Heusler ScAg2In; GGA-PBE; volume of the unit cell (Z = 4) 314.6 Å³
Rb2SeO4 (space group Pnma); r²SCAN; volume of the unit cell 530.3 Å³; number of atoms in the cell 28
Hf5Sn2Te2Se10 (space group Pm); r2SCAN+rVV10; volume of the unit cell 523.3 Å³; number of formula units Z 1; volume per atom 27.54 Å³
orthorhombic perovskite BaTiO3; SevenNet-0 (machine-learned potential); volume of the unit cell 136.1 Å³; number of formula units Z 2
Zr2VSe3Te3 (space group P3m1); rVV10; volume of the unit cell (Z = 1) 243.6 Å³
KZn2Po2 (space group I4/mmm); r²SCAN; volume of the unit cell (Z = 2) 296.3 Å³
Al2Tl2TeSe3 (space group P3m1); HSEsol; volume of the unit cell 194.6 Å³; number of formula units Z 1; volume per atom 24.32 Å³
SnSiO4 (space group Fmmm); GGA-PBE; volume of the unit cell 1120 Å³; number of formula units Z 8; volume per atom 23.34 Å³
LaTh3Al8 (space group Cmcm); r²SCAN; volume of the unit cell (Z = 4) 1106 Å³
BeCd3Te4 (space group P-4m2); GGA-PBEsol; volume of the unit cell 247.6 Å³; number of formula units Z 1
Li4FePo3O12 (space group P2); r²SCAN; volume of the unit cell (Z = 1) 237.2 Å³
Nb2FeCo3 (space group P6_3/mmc); r²SCAN; volume of the unit cell (12 atoms) 157.6 Å³
Eu6Sn2NF (space group Fm-3m); r²SCAN; volume of the unit cell 1036 Å³; number of atoms in the cell 40; volume per atom 25.91 Å³
RbNaZnSe2 (space group I-4m2); GGA-PBEsol; volume of the unit cell 262.2 Å³; number of formula units Z 2; volume per atom 26.22 Å³
Al4BPAs4 (space group Imm2); PET-MAD-S 1.6 (machine-learned potential); volume of the unit cell (20 atoms) 409.8 Å³
LiSrSb (space group Pnma); HSE06+D3; volume of the unit cell (Z = 4) 304.1 Å³